* Al3InP3As in Pmm2: r2SCAN meta-GGA cell volume (8 atoms) 178.4 Å³, volume per atom 22.31 Å³
* Y3Sb2Se in P-3m1: WC cell volume (6 atoms) 161.9 Å³, volume per atom 26.98 Å³
* SrB₄O₇ in Pmn2₁, No. 31: DFT-LDA cell volume (Z = 2) 194.2 Å³
* Ni2CuSn in Fm-3m: DFT-LDA cell volume 199.4 Å³, number of atoms in the cell 16, volume per atom 12.46 Å³
* Mn-Pd-Ni compound MnPd₂Ni in P4/mmm, No. 123: DFT-LDA (remark: not the ground state) cell volume 51.47 Å³, number of formula units Z 1
* Cd₂Sn₂As₃P in C2, No. 5: GGA-PBEsol cell volume (16 atoms) 436.0 Å³
* sodium strontium sulfide (Na₂SrS₂) in P3̄m1, No. 164: HSE06 hybrid DFT cell volume (Z = 1) 123.3 Å³, volume per atom 24.66 Å³
* In₂PSb in Pmn2₁, No. 31: PET-OMAD-S (machine-learned potential) cell volume (8 atoms) 236.8 Å³, volume per atom 29.60 Å³
* SiSe₂ in C222, No. 21: optB88-vdW cell volume 156.6 Å³, number of formula units Z 2, volume per atom 26.10 Å³
* LiBiZr2Se6 in Pmm2: GGA-PBEsol cell volume (Z = 1) 283.9 Å³, volume per atom 28.39 Å³
* potassium indium selenide (KInSe₂) in I4/mcm, No. 140: GGA-PBEsol cell volume 444.2 Å³, number of atoms in the cell 16
* CeNiGa2 in Cmmm: BEEF-vdW cell volume 312.8 Å³, number of atoms in the cell 16
* V-Zn compound VZn₃ in Fm3̄m, No. 225: HSE06 hybrid DFT cell volume (Z = 4) 237.1 Å³, volume per atom 14.82 Å³
* aluminum vanadium germanide (AlVGe₂) in R3m, No. 160: revPBE cell volume (hexagonal axes, Z = 3) 210.7 Å³, volume per atom 17.56 Å³
* Y₂Ag₂TeSSe₂ in Cm, No. 8: r²SCAN+SOC cell volume 402.7 Å³, number of formula units Z 2, volume per atom 25.17 Å³
* Sn₂Ge₂SeSTe₂ in Pm, No. 6: PET-OMat-S (machine-learned potential) cell volume 223.2 Å³, number of atoms in the cell 8, volume per atom 27.90 Å³
* IrSb₆O₁₂ in R3̄, No. 148: r2SCAN meta-GGA cell volume (hexagonal axes) 906.3 Å³, number of atoms in the cell 57, volume per atom 15.90 Å³
* titanium palladium sulfide (TiPdS₂) in R3̄m, No. 166: GGA-PBEsol cell volume (hexagonal axes, Z = 3) 206.6 Å³
* Ge2Sn4Se5Te in P3m1: GGA-PBEsol cell volume 306.3 Å³, number of formula units Z 1, volume per atom 25.52 Å³
* NaSbSe₂ in Fd3̄m, No. 227: r²SCAN+rVV10 cell volume (Z = 16) 1613 Å³
* Mg₂CdTeSe₂ in P2₁, No. 4: r2SCAN meta-GGA cell volume (Z = 2) 352.3 Å³
* niobium silicide (Nb₄Si₃) in I4/mcm, No. 140: r2SCAN meta-GGA cell volume 2218 Å³, number of formula units Z 20
* cesium aluminum iodide (CsAlI₄) in P2₁/c, No. 14: HSE06 hybrid DFT cell volume (Z = 4) 1303 Å³, volume per atom 54.29 Å³
* Sc-V compound ScV₂ in I4/mmm, No. 139: GGA-PBEsol cell volume 97.38 Å³, number of atoms in the cell 6